Computed values

crystal; space group; theory; remark; result
KY(TeO3)2; Pnma, No. 62; rVV10; -; "conventional cell volume 700.0 Å³; number of formula units Z 4"
Ba2Bi2O5; P21/c, No. 14; GGA-PBEsol; -; "conventional cell volume (18 atoms) 330.6 Å³; volume per atom 18.37 Å³"
MnFe5Al4; P4/mmm; GGA-PBEsol; doubtful; conventional cell volume (10 atoms) 112.9 Å³
ST12 silicon; -; HSE; -; conventional cell volume (12 atoms) 216.0 Å³